Sr2Rh4Sn3Sb (P-4m2) / DFT-r2SCAN / first-neighbor distance r(Rh–Sn) 2.64 Å / first-neighbor distance r(Rh–Sb) 2.65 Å / first-neighbor distance r(Sr–Rh) 3.47 Å
γ-gallium selenide (R3m) / r²SCAN+SOC / undoped Seebeck coefficient at 900 K -143 μV K⁻¹
LiNbO3-type ZnSnO3 (R3c) / DFT-r2SCAN / u_rms,∥c(Zn, 298 K) 0.097 Å / 298 K rms displacement ⟨u_⊥c²⟩^(1/2) of zinc atoms 0.073 Å / u_rms,∥c(Sn, 298 K) 0.059 Å / 298 K rms displacement ⟨u_⊥c²⟩^(1/2) of tin atoms 0.055 Å / u_rms,∥c(O, 298 K) 0.083 Å / 298 K rms displacement ⟨u_⊥c²⟩^(1/2) of oxygen atoms 0.072 Å
NaLi3Sr2O4 (Cm) / DFT-PBEsol / static relative permittivity 12.5
KPdH2Cl8 (P-1) / r²SCAN+rVV10 / theoretical band gap Eg 0.80 eV
Sr3Zn4Al2 (C2/m) / DFT-r2SCAN / interband ε2 at 0.5 eV 64 / interband ε2 at 0.75 eV 38 / interband ε2 at 1 eV 31 / interband ε2 at 1.25 eV 30 / interband ε2 at 1.5 eV 26 / interband ε2 at 2 eV 17
Cu3Ag3Zn2 (Pm) / DFT-r2SCAN / first-neighbor distance r(Cu–Zn) 2.58 Å / first-neighbor distance r(Ag–Zn) 2.62 Å
HoNiC2 (Amm2) / DFT-r2SCAN (remark: 4f levels left out) / theoretical band gap Eg 0.00 eV
Tl3Dy3HfS8 (R-3m) / r²SCAN+rVV10 shifted to the HSE06 gap / n(E ⊥ c) at 589 nm 2.72 / n (E ∥ c, λ = 589 nm) 2.80
KZr2(PO4)3 (R-3c), at 300 K / DFT-r2SCAN / median vg (heat carriers) 2.4 km s⁻¹
SrPtCuIn5 (Imm2) / DFT-r2SCAN / Drude plasma frequency 4.57 eV / √⟨v_F²⟩ 8.00 ×10⁵ m/s / interconnect figure of merit ρλ 20.0 ×10⁻¹⁶ Ω m² / minimum plasma energy ħω_p 4.31 eV / Drude plasma energy (maximum over directions) 5.06 eV / ρλ along the most favorable axis 16.3 ×10⁻¹⁶ Ω m²
BaMg2As2O8 (R-3), Sn substituting for As, 1 in 8 / PBEsol+SOC / total spin magnetic moment of the cell 1 Bohr magnetons / largest single-site spin moment (m_max) 0.478 Bohr magnetons / largest absolute orbital contribution to an atom's magnetic moment 0.179 Bohr magnetons